Calculated properties

We ran r2SCAN meta-GGA on Cu₂PO₄ (P1̄, triclinic) and found that its magnetic moment is 0.06 μB per formula unit. When GeSbAsSe5 (R3m) is calculated with r²SCAN+rVV10, the M_tot is 0.00 μB per formula unit. When ScPdB (scandium palladium boride) (Cmmm, orthorhombic) is calculated with r2SCAN meta-GGA, the net magnetic moment is 0.00 μB/formula unit. We ran r2SCAN meta-GGA on intermetallic Sr₂PdAl₃ (Cm, monoclinic) and found that its total magnetic moment is 0.00 μB/formula unit. We ran vdW-DF-cx on SiTe₂ (P3̄m1, trigonal) and found that its M_tot is 0.00 μB per formula unit. We ran r2SCAN meta-GGA on PbMoF₆ (lead molybdenum fluoride) (R3̄, rhombohedral) (remark: doubtful: it relaxed to a cell whose proportions differ from the given one's by over 8%) and found that its net moment is 2.0 μB/formula unit. We ran r2SCAN meta-GGA on ThCI (C2/m, monoclinic) and found that its net magnetic moment per f.u. is 0.00 Bohr magnetons. When TlInS2 (R-3m) is calculated with r2SCAN meta-GGA, the net moment per formula unit is 0.00 μB. When Tl₂TeO₆ (P3̄1m, trigonal) is calculated with r2SCAN meta-GGA, the total spin moment is 0.00 μB/formula unit. We ran PBE+U on intermetallic GdPtSn₃ (Pm3̄m, cubic) (remark: another spin order may be lower) and found that its total magnetic moment is 7.3 μB per formula unit. We ran LAK on intermetallic Mn₂PtZn (P4mm, tetragonal) (remark: not the ground state) and found that its magnetic moment per formula unit is 7.28 μB. We ran r2SCAN meta-GGA on intermetallic MnFeNi₄ (Pmmm, orthorhombic) (remark: another spin order may be lower) and found that its magnetic moment per formula unit is 9.13 μB.